Simulation summary

When ZrVP [P-62m, hexagonal] is calculated with DFT (PBEsol), the transverse acoustic velocity v_T in polycrystalline form is 4.172 km/s and the Debye temperature (elastic) is 559.0 K. We ran DFT (PBEsol) on PdCo8 [I4/mmm, tetragonal] and found that its transverse acoustic velocity v_T in polycrystalline form is 3.369 km/s and its Debye temperature (elastic) is 504.1 K. We ran DFT (PBEsol) on KTlCdSnTe4 [I222, orthorhombic] and found that its transverse acoustic velocity v_T in polycrystalline form is 1.454 km/s and its Debye temperature (elastic) is 151.4 K. When CdHg4Se2STe2 [Cm, monoclinic] is calculated with Stillinger-Weber (force field), the transverse acoustic velocity v_T in polycrystalline form is 1.550 km/s and the Debye temperature (elastic) is 167.4 K. When Ti2NiAl9 [P-1] is calculated with r2SCAN meta-GGA, the transverse acoustic velocity v_T in polycrystalline form is 3.866 km/s and the Debye temperature (elastic) is 517.2 K. We ran DFT (PBEsol) on InGa2Al2P5 [R3m, rhombohedral] and found that its transverse acoustic velocity v_T in polycrystalline form is 3.510 km/s and its Debye temperature (elastic) is 419.6 K. We ran vdW-DF2 on Mg3ZnSTeSe2 [Amm2] and found that its transverse acoustic velocity v_T in polycrystalline form is 2.293 km/s and its Debye temperature (elastic) is 251.1 K. We ran PET-MAD-S 1.6 (machine-learned potential) on MgCd2Hg2Se5 [C2, monoclinic] and found that its transverse acoustic velocity v_T in polycrystalline form is 1.550 km/s and its Debye temperature (elastic) is 169.8 K. We ran Stillinger-Weber (force field) on Cd5ZnSe2S2Te2 [Cm, monoclinic] and found that its transverse acoustic velocity v_T in polycrystalline form is 2.324 km/s and its Debye temperature (elastic) is 254.4 K.